Simulation summary

formula  symmetry  method  result
Co₂NiIn  No. 123  HSEsol  unit cell volume (4 atoms) 52.86 Å³
rock-salt CsH  No. 225  optB88-vdW  unit-cell volume 249.0 Å³; number of formula units Z 4
Na₂Pd₃  No. 71  HISS  unit cell volume (10 atoms) 207.1 Å³
Ti₂MoSi  No. 40  HSEsol  volume of the conventional unit cell (Z = 4) 232.8 Å³
CsCa₃O  No. 99  r2SCAN  volume of the unit cell (Z = 8) 1796 Å³
Cu₂ZnTiS₄  No. 31  PET-OMat-S+D3(BJ) (machine-learned potential)  unit cell volume (16 atoms) 296.0 Å³
BaSr₂Zn₂  No. 12  r2SCAN  volume of the unit cell 387.0 Å³; number of formula units Z 2
rutile VO₂  -  PBE  cell volume 59.69 Å³; number of atoms in the cell 6